Calculated properties

C14H12ClIN2O3 in P-1 by r2SCAN+rVV10 → atomic volume 10.8 Å³/atom
Mn7O12 in Im-3 by r2SCAN+U → atomic volume 10.0 Å³/atom
ordered Ta0.5Nb1.5Ni in Amm2, -0.8% biaxial strain in the (100) plane by r2SCAN meta-GGA → atomic volume 15.3 Å³/atom
HfZrO4 in I-4m2, at 7.5 GPa by DFT (PBEsol) → atomic volume 13.5 Å³/atom
Ag2Ir3O8 in C2/m by r2SCAN meta-GGA → atomic volume 13.1 Å³/atom
Cs2H2SSe in Pm by r2SCAN meta-GGA → atomic volume 32.8 Å³/atom
Ba2Ir5Ni3 in Pmc2_1 by r2SCAN meta-GGA → atomic volume 20.7 Å³/atom
Ge4La3Zn2 in C2/m by r2SCAN meta-GGA → atomic volume 23.0 Å³/atom